compound	method	Neel temperature without 4f moments [K]	mean field temperature without 4f moments [K]	Curie Weiss temperature without 4f moments [K]	magnon bandwidth [meV]	fastest magnon speed [km/s]
quadruple perovskite DyCu3Fe4O12	DFT (r2SCAN)	607	841	-880	100	31